Calculated properties

Crystal	Space group	Theory	Result
CuNi₂Ti	Pmmn	DFT (r2SCAN)	plasma energy (a) 4.9 eV; plasma energy (b) 4.5 eV; plasma energy (c) 3.1 eV
C₄Nb₅Ti	C2/m	DFT (r2SCAN)	plasma energy 3.1 eV; root mean square Fermi speed 0.36 ×10⁶ m/s; states of both spins at Fermi level 0.37 per eV per atom; electron phonon coupling lambda 0.35; transport electron phonon coupling 0.37; phonon energy below which half of the transport coupling lies 24 meV
B₂NiW₂	Immm	DFT (r2SCAN)	plasma energy (a) 3.5 eV; plasma energy (b) 3.6 eV; plasma energy (c) 3.4 eV
Pt5TlSi	P4/mmm	PBEsol with spin–orbit coupling	plasma energy 3.9 eV; root mean square Fermi speed 0.40 ×10⁶ m/s; states of both spins at Fermi level 0.57 per eV per atom; electron phonon coupling lambda 0.37; transport electron phonon coupling 0.39; phonon energy below which half of the transport coupling lies 9.3 meV
AlZn	R3̄m	DFT (r2SCAN)	plasma energy 10.4 eV; root mean square Fermi speed 1.47 ×10⁶ m/s; states of both spins at Fermi level 0.29 per eV per atom; electron phonon coupling lambda 0.43; transport electron phonon coupling 0.41; phonon energy below which half of the transport coupling lies 17 meV
AsNbNi	Pnma	DFT (r2SCAN)	plasma energy 2.1 eV; root mean square Fermi speed 0.43 ×10⁶ m/s; states of both spins at Fermi level 0.12 per eV per atom; electron phonon coupling lambda 0.11; transport electron phonon coupling 0.11; phonon energy below which half of the transport coupling lies 18 meV
Y4Co3Ga16	P4/mmm	DFT (r2SCAN)	plasma energy 2.7 eV; root mean square Fermi speed 0.57 ×10⁶ m/s; coupling weighted logarithmic mean phonon energy 17 meV; coupling weighted root mean square phonon energy 19 meV; lambda times mean square phonon energy 61 meV²; phonon energy below which half of lambda lies 17 meV
rock-salt thorium monocarbide	-	PBEsol with spin–orbit coupling	plasma energy 3.8 eV; root mean square Fermi speed 0.37 ×10⁶ m/s; states of both spins at Fermi level 0.77 per eV per atom; electron phonon coupling lambda 0.90; transport electron phonon coupling 1.01; phonon energy below which half of the transport coupling lies 34 meV